Computed values

AgGaO2 (space group R3m)
functional: DFT-r2SCAN
maximum electronic contribution to the Pockels coefficient: 3.58 pm/V